Computed values

compound, symmetry, functional, result
Zn4Be2S2TeSe3, "C2, monoclinic", DFT-r2SCAN, unit cell volume (24 atoms) 494.9 Å³; volume per atom 20.62 Å³
InBa3As3, "Cmce, orthorhombic", r2SCAN+rVV10, volume of the unit cell (56 atoms) 1916 Å³
Ni3LiO4, "I4_122, tetragonal", DFT-HSE06, unit-cell volume (Z = 8) 558.7 Å³
TaLaO2Se2, "R-3m, rhombohedral", DFT-PBEsol, cell volume (hexagonal axes) 330.1 Å³; number of atoms in the cell 18; volume per atom 18.34 Å³
6H-perovskite Ru2YBa3O9, -, DFT-r2SCAN, volume of the unit cell (30 atoms) 438.0 Å³
SnWS4, "Imma, orthorhombic", DFT-PBEsol, unit-cell volume (24 atoms) 535.6 Å³
CsCdInTe3, C2/c, rVV10, volume of the conventional unit cell 3985 Å³; number of formula units Z 16
L12 Ru3Nb, "Pm-3m, cubic", r2SCAN+D3(BJ), volume of the unit cell 57.34 Å³; number of atoms in the cell 4